Calculated properties

When AlCa<sub>2</sub>O<sub>6</sub>Os in P2<sub>1</sub>/c is calculated with r2SCAN shifted to the HSE06 gap, the refractive index at 589 nm in a direction 10° from the a axis is 2.34, the b-axis refractive index at 589 nm is 2.35 and the refractive index at 589 nm at 45° to the c axis is 2.46.
When Nb incorporated on the Hf sublattice in ordered Hf<sub>0.75</sub>Zr<sub>0.25</sub>S<sub>2</sub> in R-3m is calculated with DD-RSH-CAM, the (+1/0) thermodynamic transition level above the valence band edge is 1.13 eV, the (+1/0) thermodynamic transition level below the conduction band edge is 0.81 eV, the (0/-1) thermodynamic transition level above the valence band edge is 1.65 eV and the (0/-1) thermodynamic transition level below the conduction band edge is 0.30 eV.
We ran r2SCAN + spin-orbit coupling on holes in Sn3GeO5 in P21 and found that its 300 K Seebeck coefficient when doped to 1e+18 carriers per cubic centimeter is 477 μV/K, its 300 K Seebeck coefficient when doped to 1e+19 carriers per cubic centimeter is 282 μV/K, its 300 K Seebeck coefficient when doped to 1e+20 carriers per cubic centimeter is 114 μV/K and its 300 K Seebeck coefficient when doped to 1e+21 carriers per cubic centimeter is 37 μV/K.
We ran r2SCAN on BaSrMg2Zn4Ge4 in C2/m and found that its average nearest-neighbor distance around Sr (CN = 14) is 3.530 Å and its average nearest-neighbor distance around Ba (CN = 14) is 3.531 Å.
When zinc diazide (Zn(N<sub>3</sub>)<sub>2</sub>) in C2 is calculated with r2SCAN, the F<sub>vib</sub>(50 K) is 108 meV per atom, the F<sub>vib</sub>(100 K) is 105 meV per atom, the F<sub>vib</sub>(200 K) is 92 meV per atom, the F<sub>vib</sub>(298 K) is 73 meV per atom, the F<sub>vib</sub>(600 K) is -17 meV per atom and the F<sub>vib</sub>(1000 K) is -186 meV per atom.
We ran r2SCAN on Ba<sub>6</sub>CaSr<sub>12</sub> in R-3 and found that its N(E<sub>F</sub>) is 0.92 per eV per atom.
When Na<sub>2</sub>S<sub>4</sub>ScY in R-3m is calculated with HSE06, the calculated minimum direct band gap is 3.71 eV.
When P-3m1 Pr2O2Se(01-11) on I-42d CuGaS2(101) is calculated with r2SCAN+rVV10, the ideal work of separation (W<sub>sep</sub>) is 0.580 J/m2, the shortest nearest-neighbour distance across the interface is 1.94 Å and the interfacial dipole is -0.655 eV.
When Cs<sub>3</sub>O<sub>6</sub>PaPb<sub>2</sub> in P-3m1 is calculated with r2SCAN, the in-plane (ab) electron effective mass is 2.4 m_0 and the effective electron mass in the c direction is 1.6 m_0.
We ran r2SCAN+rVV10 on the (010) face of AuRbSe in Cmcm and found that its surface formation energy is 0.34 J/m2.
We ran r2SCAN on germanium(IV) sulfide (GeS<sub>2</sub>) in I-42d and found that its compressive thermal stress along a per unit temperature rise in a fixed cell at 300 K is 0.76 MPa/K, its thermal pressure coefficient along the b axis at 300 K is 0.76 MPa/K and its thermal pressure coefficient along the c axis at 300 K is 0.85 MPa/K.
We ran HSE06 on As<sub>2</sub>La<sub>4</sub>TeW in P2/m (remark: doubtful: the run may have ended in a false, metastable or unconverged electronic or spin state) and found that its lowest optical-branch frequency at the BZ center (negative for an imaginary mode) is -191.1 1/cm.
When a random alloy of GdYTi2O7 in Fd-3m is calculated with r2SCAN, the ΔH<sub>f</sub> is -3.62 eV atom⁻¹.
When ScSbS in P4/nmm is calculated with optPBE-vdW, the ΔH<sub>f</sub> is -1.16 eV atom⁻¹.
When Ba2In(OH)7 in C2/c is calculated with r2SCAN, the electron effective mass at 20° from the normal to the ab plane is 0.43 m_0, the electron m* (∥ b) is 0.44 m_0 and the effective electron mass at 20° to the a direction is 0.46 m_0.
We ran r2SCAN+rVV10 on an isolated Ga impurity in Cu<sub>2</sub>GeTe<sub>4</sub>Zn in I-42m (remark: it replaces Ge) and found that its solution energy referenced to the solute chemical potential at saturation is -0.05 eV and its misfit volume ΔV is -2.8 Å³ per solute atom.